Computed values

crystal  symmetry  case  method  remark  result
tetragonal Ti3Te2  I4/mmm  two-dimensional crystal, layer count 3  r²SCAN+D3(BJ)  -  nearest-neighbor distance averaged over all atoms 2.805 Å; height difference Δz between the highest and lowest atoms 23.21 Å; mean layer spacing 8.773 Å
rhombohedral Co2Cu3Al2  R3m  (11-20) slab, 6.5 Å thick film  DFT (r2SCAN)  -  nearest-neighbor distance averaged over all atoms 2.432 Å; distance between the top and bottom atomic planes of the slab 5.675 Å; closest atom–atom distance 2.285 Å
tetragonal LaRhNiSnAs  P4/nmm  (100) slab, 12.8 Å thick film  DFT (r2SCAN)  -  nearest-neighbor distance averaged over all atoms 2.554 Å; distance between the top and bottom atomic planes of the slab 11.58 Å; closest atom–atom distance 2.313 Å
monoclinic GeBiF5  C2/c  using the SnBiF5 cell parameters  DFT-PBEsol  -  nearest-neighbor distance averaged over all atoms 2.101 Å; average Ge-site bond length (4 nearest neighbors) 2.061 Å
hexagonal TaHg3  P-6m2  using the TaAu3 cell parameters  DFT-PBEsol  -  nearest-neighbor distance averaged over all atoms 2.861 Å; average Hg-site bond length (12 nearest neighbors) 2.899 Å
hexagonal HfTiCSb  P-6m2  using the HfZrCSb cell parameters  DFT (r2SCAN)  -  nearest-neighbor distance averaged over all atoms 2.474 Å; average Ti-site bond length (3 nearest neighbors) 2.266 Å
hexagonal gallium(III) sulfide  -  biaxial ε_∥ = +1%, (11-20) plane  DFT-PBEsol  doubtful  nearest-neighbor distance averaged over all atoms 2.252 Å; smallest first-neighbour distance of gallium 2.206 Å; distance from Ga to its farthest first-shell neighbor 2.337 Å
tetragonal Sc5Ag4Al  P4/mmm  (110) slab, 4.8 Å thick film  DFT (r2SCAN)  -  nearest-neighbor distance averaged over all atoms 2.791 Å; distance between the top and bottom atomic planes of the slab 2.957 Å; closest atom–atom distance 2.777 Å
Pt2F5  C2/c  -  DFT-PBEsol  doubtful  nearest-neighbor distance averaged over all atoms 1.984 Å; a-axis lattice constant 12.68 Å; b lattice parameter 5.431 Å
tetragonal Au2AgIn  I-4m2  (100) slab, 8.2 Å thick film  DFT (r2SCAN)  -  nearest-neighbor distance averaged over all atoms 2.826 Å; distance between the top and bottom atomic planes of the slab 6.600 Å; closest atom–atom distance 2.795 Å
trigonal In5AlP5As  P3m1  using the Ga5AlP5As cell parameters  DFT (r2SCAN)  -  nearest-neighbor distance averaged over all atoms 2.357 Å; average In-site bond length (4 nearest neighbors) 2.399 Å
tetragonal Ga4PAs3  I-42m  using the Al4PAs3 cell parameters  DFT (r2SCAN)  -  nearest-neighbor distance averaged over all atoms 2.408 Å; average Ga-site bond length (4 nearest neighbors) 2.436 Å
rhombohedral Mo2W5  R-3m  using the Ta2W5 cell parameters  DFT (r2SCAN)  -  nearest-neighbor distance averaged over all atoms 2.768 Å; average Mo-site bond length (8 nearest neighbors) 2.772 Å
orthorhombic Au6CuAl2  Fmmm  (001) slab, 12.4 Å thick film  DFT (r2SCAN)  -  nearest-neighbor distance averaged over all atoms 2.655 Å; distance between the top and bottom atomic planes of the slab 10.39 Å; closest atom–atom distance 2.640 Å
tetragonal Ca3Mg4La  P4/mmm  (110) slab, 8.3 Å thick film  DFT (r2SCAN)  -  nearest-neighbor distance averaged over all atoms 3.367 Å; distance between the top and bottom atomic planes of the slab 5.649 Å; closest atom–atom distance 3.315 Å
trigonal Cd3Sb2  P-3m1  using the In3Sb2 cell parameters  DFT (r2SCAN)  -  nearest-neighbor distance averaged over all atoms 3.054 Å; d_avg (Cd site to first-shell neighbours) 3.143 Å